formula  space group  theory  result
monoclinic tin sesquioxide  #12  rVV10  cell volume (Z = 4) 321.3 Å³; volume per atom 16.07 Å³
BaSrHfNbO6  F-43m  DFT-r2SCAN  cell volume (40 atoms) 554.7 Å³; volume per atom 13.87 Å³
monoclinic Y$_6$GeTe$_3$Se$_2$  #12  SevenNet-0 (machine-learned potential)  cell volume (24 atoms) 647.2 Å³; volume per atom 26.96 Å³
orthorhombic YReRh$_2$Si$_2$  #65  DFT-PBE  cell volume (Z = 2) 197.3 Å³
tetragonal TiNiCu$_2$  #129  optPBE-vdW  cell volume (8 atoms) 103.8 Å³
cubic Y$_6$Co$_6$Ni$_{16}$Sn  #225  DFT-r2SCAN  cell volume 1666 Å³; number of atoms in the cell 116
monoclinic tellurium  #5  r²SCAN+D3(BJ)  cell volume 206.2 Å³; number of atoms in the cell 6
HfCoGa2  Cmcm  DFT-PBEsol  cell volume (16 atoms) 235.2 Å³
tetragonal Sr$_4$PbS$_5$  #87  DFT-HSE06  cell volume 547.1 Å³; number of atoms in the cell 20; volume per atom 27.35 Å³
WAs  I41md  DFT-PBEsol  cell volume 128.3 Å³; number of formula units Z 4
trigonal Ga$_2$Al$_4$N$_5$P  #156  DFT-r2SCAN  cell volume 144.5 Å³; number of formula units Z 1
CeCu2Sn2  No. 139  DFT-HSE06  cell volume (Z = 2) 215.5 Å³; volume per atom 21.55 Å³